Calculated properties

Mn3Ni7Ge2 [I4/mmm] by r2SCAN -> σ_abs/V for a small spherical nanoparticle in water at λ = 400–700 nm 15 μm²/μm³, σ_abs/V for a small spherical nanoparticle in water at λ = 700–1350 nm 5.4 μm²/μm³
Zr₄O₅N₂ [I4cm, tetragonal] by r2SCAN -> computed minimum vertical gap between the valence and conduction bands 2.90 eV
V₂Al [I4/mmm, tetragonal] by MS-PBEl -> V/N 14.2 Å^3/atom
BaCu₂SnGe [P4/nmm, tetragonal] by r2SCAN -> average Ba Bader charge 1.23 e, average Cu Bader charge -0.24 e, average Sn Bader charge -0.17 e, average Ge Bader charge -0.57 e
Mg₄RhNi [I422, tetragonal], neutral Mg monovacancy, 24-atom supercell by LDA -> DOS within ~0.4 eV of EF 0.488 states/eV per atom
SrY2S4 [P2/m] by PBEsol -> V/N 26.2 Å^3/atom
PtSe2 [R-3m] by r²SCAN+rVV10 -> monolayer ionization energy 5.96 eV, χ (monolayer) 4.39 eV, monolayer thickness t (top to bottom atomic plane) 2.65 Å, layer strain upon isolation from the bulk -0.2 %, bulk interlayer spacing 5.76 Å, d_min (interlayer, atom to atom) 3.77 Å
Ba₂CaWO₆ [I4/m, tetragonal] by r2SCAN -> Vzz at the Ba nucleus -3.60 ×10²¹ V/m², electric field gradient asymmetry η at the barium nucleus 0.00, absolute value of the nuclear quadrupole coupling constant of barium 20.6 MHz, highest nuclear quadrupole resonance frequency of barium 10.3 MHz, Vzz at the Ca nucleus 0.053 ×10²¹ V/m², electric field gradient asymmetry η at the calcium nucleus 0.00